Computed values

formula & space group & theory & optical dielectric constant (real part, 633 nm) & absorptive part ε_2 of the complex permittivity for 633 nm light \\
\hline
tetragonal Al4Ba2Ga3In & P-4m2 & r2SCAN meta-GGA & 4.1 & 29 \\
tetragonal MgSc3Zr2 & P4/mmm & r2SCAN meta-GGA & -4.1 & 18 \\
hexagonal KSn2 & P6_3/mmc & r2SCAN meta-GGA & -11 & 13 \\
Sr2Rh2Ga & C2/c & r2SCAN meta-GGA & 1.8 & 19 \\
tetragonal Ru5SnTi4 & P4/mmm & r2SCAN meta-GGA & 22 & 34 \\
rhombohedral La3Pt8Y & R3m & r2SCAN meta-GGA & -2.3 & 27 \\
hexagonal GaNbS2 & P-6m2 & r2SCAN meta-GGA & 6.7 & 5.8 \\
orthorhombic Rh5ZnZr6 & Immm & r2SCAN meta-GGA & -5.3 & 15 \\
orthorhombic HfN4Ta2 & Cmcm & r2SCAN meta-GGA & 0.76 & 7.7 \\
monoclinic Ag2Zn & C2/m & r2SCAN meta-GGA & -19 & 5.6 \\
monoclinic AlAuTe & C2/m & r2SCAN+rVV10 & 9.5 & 11 \\
orthorhombic B2RuY & Pnma & r2SCAN meta-GGA & 7.0 & 23 \\
monoclinic Ag3Ca2Ga2 & C2/m & r2SCAN meta-GGA & -12 & 14 \\
tetragonal Ca2Ge4IrPd3 & P-4m2 & r2SCAN meta-GGA & -6.7 & 16 \\